DFT results

SnAg2MgSSe3 (space group Cm, No. 8) | PBEsol (remark: doubtful: the gap is so narrow that the bands may be crossed or inverted) | theoretical E_gap 0.06 eV